{"formula": "rutile GeO2", "sg": "P42/mnm", "case": "neutral O vacancy, O-rich", "xc": "r2SCANh", "energy of formation [eV]": 5.25}
{"formula": "TlScNa2Cl6", "sg": "R3", "case": "neutral Cl interstitial (Cl_{i}), 40-atom cell, from the pure elements", "xc": "DFT-PBEsol", "energy of formation [eV]": 0.53}
{"formula": "AlZr3N2", "sg": "P63/mmc", "case": "neutral N vacancy, N-rich", "xc": "DFT-r2SCAN", "energy of formation [eV]": 3.95}
{"formula": "U2Cs5S4ICl8", "sg": "Immm", "case": "neutral S vacancy (V_{S}), S-rich", "xc": "r2SCAN+rVV10", "energy of formation [eV]": 0.51}
{"formula": "Hf7Ca2O16", "sg": "R-3", "case": "neutral Ca vacancy (V_{Ca}), Ca-rich", "xc": "DFT-r2SCAN", "energy of formation [eV]": 9.89}
{"formula": "VHfTaC3", "sg": "P3m1", "case": "neutral V vacancy (site 1 of 2), 48-atom cell, from the pure elements", "xc": "MACE-MPA-0 (machine-learned potential)", "energy of formation [eV]": 5.10}
{"formula": "CuNiY2C", "sg": "P4/mmm", "case": "neutral antisite C on the Ni sublattice (C_{Ni}), 30-atom cell, from the pure elements", "xc": "PET-OMat-S (machine-learned potential)", "energy of formation [eV]": 1.68}
{"formula": "AlF3", "sg": "Pm-3m", "case": "neutral F vacancy, F-rich", "xc": "DFT-r2SCAN", "energy of formation [eV]": 7.26}
{"formula": "Pt2ErSi2", "sg": "P4/nmm", "case": "neutral Si vacancy (V_{Si}), site 2b at 0.75 0.25 0.5, Si-rich", "xc": "DFT-r2SCAN", "energy of formation [eV]": 1.14}
{"formula": "FeV3", "sg": "Pm-3n", "case": "neutral vanadium vacancy (Vac_{V}), V-rich", "xc": "DFT-r2SCAN", "energy of formation [eV]": 3.36}
{"formula": "Zr2Hf3SSe9", "sg": "P3m1", "case": "neutral antisite Hf on the Zr sublattice (Hf_{Zr}) (site 2 of 2), 45-atom cell, from the pure elements", "xc": "r2SCAN+D3(BJ)-ATM", "energy of formation [eV]": 0.07}
{"formula": "Al2CuHf", "sg": "P4/mmm", "case": "neutral antisite Cu on the Hf sublattice (Cu_{Hf}), 32-atom cell, from the pure elements", "xc": "DFT-r2SCAN", "energy of formation [eV]": 2.14}
{"formula": "wurtz-stannite CdAg2SiS4", "case": "neutral S vacancy (V_{S}), site 2a at 0 0.68 0.31, S-rich", "xc": "DFT-r2SCAN", "energy of formation [eV]": 2.30}
{"formula": "AlIn4AgSe8", "sg": "P-42m", "case": "neutral O interstitial (O_{i}), 28-atom cell, from the pure elements", "xc": "MACE-MPA-0 (machine-learned potential)", "energy of formation [eV]": -1.24}
{"formula": "Ga6Al2P3As5", "sg": "Pm", "case": "neutral As-on-Al antisite (site 2 of 2), 32-atom cell, from the pure elements", "xc": "DFT-HSE06", "remark": "doubtful: it includes the strain energy of another functional's geometry", "energy of formation [eV]": 2.96}
{"formula": "Cr2PdAg2S6", "sg": "C2/m", "case": "neutral Ag vacancy (V_{Ag}), Ag-rich", "xc": "DFT-r2SCAN", "energy of formation [eV]": 0.84}
{"formula": "CsCl-type rubidium hydride", "case": "neutral Rb vacancy (V_{Rb}), 32-atom cell, Rb-rich", "xc": "PET-OMat-S (machine-learned potential)", "energy of formation [eV]": 0.95}
{"formula": "AuPS4", "sg": "P-1", "case": "neutral P vacancy (V_{P}), P-rich", "xc": "r2SCAN+rVV10", "remark": "ends as S on P's site beside a vacancy of S", "energy of formation [eV]": 2.95}
{"formula": "In3Ga4AlSb8", "sg": "Cm", "case": "neutral Al-on-In antisite (site 2 of 3), 48-atom cell, from the pure elements", "xc": "MACE-MPA-0 (machine-learned potential)", "energy of formation [eV]": -0.20}
{"formula": "NbCoAl5", "sg": "P4/mmm", "case": "neutral Al vacancy (11-fold site), 28-atom cell, from the pure elements", "xc": "PET-OMat-S (machine-learned potential)", "energy of formation [eV]": 1.66}
{"formula": "AgPdY2", "sg": "P4/mmm", "case": "neutral Pd vacancy (V_{Pd}), 32-atom cell, from the pure elements", "xc": "DFT-HSE06", "remark": "doubtful: it includes the strain energy of another functional's geometry", "energy of formation [eV]": 2.50}
{"formula": "SrRuAlO6", "sg": "P312", "case": "neutral O vacancy, 27-atom cell, from the pure elements", "xc": "DFT-HSE06", "remark": "doubtful: it includes the strain energy of another functional's geometry", "energy of formation [eV]": -0.73}
{"formula": "LaZn2Al2", "sg": "I4/mmm", "case": "neutral Al vacancy, 25-atom cell, from the pure elements", "xc": "DFT-PBEsol", "energy of formation [eV]": 2.03}
{"formula": "Zn2Cd5S6Se", "sg": "R3m", "case": "neutral Cd vacancy (V_{Cd}) (site 2 of 5), 42-atom cell, from the pure elements", "xc": "r2SCAN+rVV10", "remark": "doubtful: it includes the strain energy of another functional's geometry", "energy of formation [eV]": 4.56}
{"formula": "PtTa2Se6", "case": "neutral Pt-on-Se antisite (site 2 of 3) in a sheet, 27-atom cell, from the pure elements", "xc": "r2SCAN+D3(BJ)-ATM", "remark": "doubtful: it includes the strain energy of another functional's geometry", "energy of formation [eV]": 1.92}
{"formula": "Al2Pd5", "sg": "P-1", "case": "neutral Al vacancy (V_{Al}), 28-atom cell, Al-rich", "xc": "vdW-DF3-opt1", "remark": "doubtful: it includes the strain energy of another functional's geometry", "energy of formation [eV]": 3.17}
{"formula": "Sn2Ge6SeTe7", "sg": "P1", "case": "neutral Ge vacancy (V_{Ge}) (site 3 of 6), 32-atom cell, from the pure elements", "xc": "DFT-r2SCAN", "remark": "doubtful: it includes the strain energy of another functional's geometry", "energy of formation [eV]": -0.12}
{"formula": "Cu2Mg3Sc2", "sg": "Cmmm", "case": "neutral Cu vacancy (V_{Cu}), Cu-rich", "xc": "DFT-r2SCAN", "energy of formation [eV]": 1.27}
{"formula": "NaCl-type yttrium monotelluride", "case": "neutral Y vacancy (V_{Y}), Y-rich", "xc": "r2SCAN+rVV10", "energy of formation [eV]": 0.22}
{"formula": "Ti3N", "sg": "R-3c", "case": "neutral Ti interstitial (Ti_{i}), 32-atom cell, Ti-rich", "xc": "DFT-HSE06", "remark": "doubtful: it includes the strain energy of another functional's geometry", "energy of formation [eV]": 4.59}
{"formula": "CoSi4", "sg": "P3121", "case": "neutral Si vacancy (V_{Si}) (site 3 of 3), 30-atom cell, Si-rich", "xc": "DFT-r2SCAN", "energy of formation [eV]": 1.48}
{"formula": "AlNi3Y2Si4", "sg": "P-4m2", "case": "neutral Si vacancy (V_{Si}) (site 1 of 3), 30-atom cell, from the pure elements", "xc": "PET-OMAD-S (machine-learned potential)", "energy of formation [eV]": 2.37}